Calculated properties

When Ba3Zn4Si2 [C2/m] is calculated with r2SCAN meta-GGA, the average volume per atom is 27.4 Å³ per atom. We ran r2SCAN+rVV10 on Ti2Mo2AgCu5 [P4mm] (remark: doubtful: it includes the strain energy of another functional's geometry) and found that its E_f is 0.08 eV/atom. We ran PBEsol+DMFT on Al₄Fe₂IrRh [P4/mmm] (lattice fixed to that of Ti₄Fe₂IrRh) and found that its maximum PM-phase persistent d-shell moment is 0.744 μ_B, its instantaneous d-shell moment (maximum over sites) is 1.795 μ_B and its mass enhancement factor is 1.686. We ran DFT-LDA on SmRu₂Si₂ [I4/mmm] and found that its E_f is -0.91 eV/atom. We ran r2SCAN meta-GGA on Mg on Zn's site next to a vacancy of O in wurtzite ZnO [P63mc] and found that its E(+2/0) - E_VBM is 0.80 eV. When PrGdCu₂O₂S₂ [P4mm] is calculated with r2SCAN meta-GGA (remark: 4f levels left out), the computed Eg (direct) is 2.02 eV. We ran r2SCAN+U on GaAl₂VO₆ [R3] and found that its √⟨u²⟩ per Cartesian component for Ga at 0 K is 0.035 Å, its √⟨u²⟩ per Cartesian component for Al at 0 K is 0.042 Å, its √⟨u²⟩ per Cartesian component for V at 0 K is 0.036 Å and its √⟨u²⟩ per Cartesian component for O at 0 K is 0.049 Å. When Rb₄RuH₆ [R3̄c] is calculated with r2SCAN with spin–orbit coupling, the VB spin splitting is 0.00 meV, the valence-band spin-splitting coefficient α is 0.00 eV Å, the spin splitting of the conduction band is 0.00 meV and the spin-splitting strength α in the conduction band is 0.00 eV Å.